Computed values

Zr4SiN5 (R-3m) by r²SCAN+rVV10 (remark: doubtful: it includes the strain energy of another functional's geometry) => enthalpy of formation -1.55 eV atom⁻¹
In0.4375Ga0.5625As/In0.1875Al0.8125P heterojunction, strained to GaAs (001) by HSE06+SOC => conduction band lineup (In0.1875Al0.8125P measured from In0.4375Ga0.5625As) 0.244 eV, valence band lineup (In0.4375Ga0.5625As measured from In0.1875Al0.8125P) 1.01 eV, theoretical band gap Eg of In0.4375Ga0.5625As 0.784 eV, theoretical band gap Eg of In0.1875Al0.8125P 2.04 eV
LaCu7O12 (Im-3) by MACE-MPA-0 (machine-learned potential) => lowest zone-centre optic mode frequency (negative when imaginary) 114.3 cm-1
pyrite-type palladium diantimonide(110), terminated by half a layer of Sb, with PdSb beneath by r²SCAN => WF 4.48 eV